First-principles data

K₂AgCoF₆ (potassium silver cobalt fluoride) (space group No. 2) by r2SCAN+U => field gradient Vzz (Co) 20.8 ×10²¹ V/m², field gradient's asymmetry (Co) 0.13, quadrupole coupling size (Co) 211 MHz, highest NQR line (Co) 45.2 MHz